1. tetragonal Mg2GaAl9 in #123: r2SCAN interband ε2 (3 eV) 6.6, interband ε2 (5 eV) 1.3
2. Pt2Zn3In2 in P63/mmc: r2SCAN interband ε2 (0.5 eV) 73, interband ε2 (0.75 eV) 56, interband ε2 (1 eV) 40, interband ε2 (1.25 eV) 25, interband ε2 (1.5 eV) 19, interband ε2 (2 eV) 8.3
3. cubic TlRa2SbO6 in #225: r2SCAN interband ε2 (3 eV) 1.3, interband ε2 (5 eV) 2.1
4. CaRh2 in P63/mmc: r2SCAN interband ε2 (3 eV) 14, interband ε2 (5 eV) 4.7
5. monoclinic MgRuAl11 in #12: r2SCAN interband ε2 (0.5 eV) 149, interband ε2 (0.75 eV) 91, interband ε2 (1 eV) 73, interband ε2 (1.25 eV) 59, interband ε2 (1.5 eV) 45, interband ε2 (2 eV) 35
6. tetragonal Li2AuSn2 in #141: r2SCAN interband ε2 (0.5 eV) 79, interband ε2 (0.75 eV) 26, interband ε2 (1 eV) 19, interband ε2 (1.25 eV) 12, interband ε2 (1.5 eV) 9.1, interband ε2 (2 eV) 7.0
7. cubic ScRhCuIn in #216: r2SCAN interband ε2 (3 eV) 15, interband ε2 (5 eV) 6.2
8. Y3Rh4Ge4 in Immm: r2SCAN interband ε2 (0.5 eV) 73, interband ε2 (0.75 eV) 46, interband ε2 (1 eV) 40, interband ε2 (1.25 eV) 32, interband ε2 (1.5 eV) 21, interband ε2 (2 eV) 14
9. monoclinic Y2Mg3Zn2 in #12: r2SCAN interband ε2 (0.5 eV) 129, interband ε2 (0.75 eV) 61, interband ε2 (1 eV) 34, interband ε2 (1.25 eV) 19, interband ε2 (1.5 eV) 14, interband ε2 (2 eV) 12
10. monoclinic CaMgAg4 in #12: r2SCAN interband ε2 (3 eV) 4.1, interband ε2 (5 eV) 3.8
11. tetragonal ZrTi3Cu2 in #99: r2SCAN interband ε2 (3 eV) 11, interband ε2 (5 eV) 8.4
12. orthorhombic Ba2NiRhBi4 in #38: r2SCAN+rVV10 interband ε2 (0.5 eV) 49, interband ε2 (0.75 eV) 36, interband ε2 (1 eV) 32, interband ε2 (1.25 eV) 21, interband ε2 (1.5 eV) 18, interband ε2 (2 eV) 14